First-principles data

Within DFT (LDA), MoSeTe (P-3m1) is found to have a cell volume V of 128.8 Å³ and a number of formula units Z of 2.

CuCd2InSe4 (Cm) was studied in PET-MAD-S 1.6 (machine-learned potential), where its cell volume V equals 426.0 Å³ and its number of formula units Z equals 2.

Ti3VO6 (Cc) was studied in DFT (r2SCAN), where its cell volume V (80 atoms) equals 836.8 Å³ and its volume per atom equals 10.46 Å³.

RbAu (Fm-3m) was studied in DFT (r2SCAN), where its cell volume V (8 atoms) equals 337.4 Å³.